| Compound | Symmetry | System | Theory | Result |
|---|---|---|---|---|
| Ba2GaNbO6 | Fm-3m | - | r2SCAN meta-GGA | electron Frohlich coupling 3.77; electron polaron binding 293 meV; hole Frohlich coupling 3.46; hole polaron binding 268 meV; mean longitudinal polar phonon 74 meV |
| InSn2Te2Se | Imm2 | - | r2SCAN meta-GGA | bulk modulus 33 GPa |
| BeGaAlSe4 | I-4 | - | r2SCAN meta-GGA | quadrupole coupling size (Ga) 0.432 MHz; highest NQR line (Ga) 0.216 MHz; field gradient Vzz (Al) -0.053 ×10²¹ V/m²; field gradient's asymmetry (Al) 0.00; quadrupole coupling size (Al) 0.186 MHz; highest NQR line (Al) 0.056 MHz |
| BaCo3O6 | C2/m | for T = 600 K | r2SCAN+U | frequency below which heat is carried in 100 nm grains (50%) 221 cm-1; frequency below which heat is carried in 100 nm grains (90%) 371 cm-1 |
| Sc4PdGe3 | Pmm2 | - | r2SCAN meta-GGA | reflectance (450 nm) 42 %; reflectance (550 nm) 46 %; reflectance (633 nm) 49 %; reflectance (650 nm) 50 % |
| Na2ScSbTe4 | P2/m | - | r2SCAN meta-GGA | volume 30.5 Å³ per atom |
| TiSiO4 | F-43m | positive charge carriers (holes) | r2SCAN+SOC | Seebeck coefficient at 600 K (doping 1e+18 per cm³) 818 μV/K; Seebeck coefficient at 600 K (doping 1e+19 per cm³) 619 μV/K; Seebeck coefficient at 600 K (doping 1e+20 per cm³) 421 μV/K; Seebeck coefficient at 600 K (doping 1e+21 per cm³) 222 μV/K |
| KNaAl2O(AsO4)2 | Pnma | - | r2SCAN meta-GGA | highest phonon frequency 969 cm-1; highest longitudinal phonon frequency at gamma 969 cm-1; mean phonon frequency 411 cm-1; Debye temperature of the mean phonon frequency 788 K; widest phonon gap 28 cm-1; zero point energy 76.4 meV/atom |
| h-BN | - | B 1s level, reference: ZrB2, in space group 191 | r2SCAN meta-GGA | binding energy from the valence band top 188.29 eV; binding energy shift 0.39 eV; initial state part of the shift -1.86 eV; screening part of the shift 2.25 eV |
| BaN2F | Pmmn | - | r2SCAN meta-GGA | states at the Fermi level 0.048 per eV per atom |
| Lu3GeSe2 | Immm | - | DFT (PBEsol) | lowest optical phonon at the zone centre (negative if imaginary) 69.52 cm⁻¹ |
| CaPd3Sn2 | P6/mmm | - | r2SCAN meta-GGA | quadrupole coupling size (Pd) 55.4 MHz; highest NQR line (Pd) 15.4 MHz; field gradient Vzz (Sn) -16.7 ×10²¹ V/m²; field gradient's asymmetry (Sn) 0.00 |